trigonal Ca₂SrF₆ [P3̄m1, #164] was studied in PET-MAD-S 1.6 (machine-learned potential), where its volume of the unit cell (Z = 1) equals 129.7 Å³ and its volume per atom equals 14.41 Å³.